First-principles data

r²SCAN+D3(BJ) predicts that AsF3 (Pna21, no. 33) (under 3 GPa) has a longest As bond length in the first coordination shell of 1.759 angstrom and a relative change in volume ΔV/V0 of -12.96 %.